Calculated properties

[r2SCAN] Sr2Zn3Ge in Pmm2: DOS at EF = 0.48 per eV per atom
[r2SCAN] Nb3Rh4Zn in Pmma: DOS at EF = 0.57 per eV per atom
[r2SCAN] Fe5Co in P4/mmm: DOS at EF = 0.53 per eV per atom
[r2SCAN] MgNiGe3 in Cmmm: DOS at EF = 0.26 per eV per atom
[r2SCAN] Y8GaSn2 in C2/m: DOS at EF = 0.85 per eV per atom
[r2SCAN] Mg2RhPt9 in P4/mmm: DOS at EF = 0.87 per eV per atom
[r2SCAN] Y3PtAl3Ge2 in P-62m: DOS at EF = 0.44 per eV per atom
[r2SCAN] CePr3Pm2N6 in C2/m: DOS at EF = 0.23 per eV per atom
[r2SCAN] La2ZrAu3Al4 in P-4m2: DOS at EF = 0.55 per eV per atom
[r2SCAN] Ca3Cu2Al3 in Pnma: DOS at EF = 0.56 per eV per atom
[r2SCAN] Cr2IrN in R3m: DOS at EF = 0.45 per eV per atom
[r2SCAN] Na3Cd2PtO6 in C2/m: DOS at EF = 0.38 per eV per atom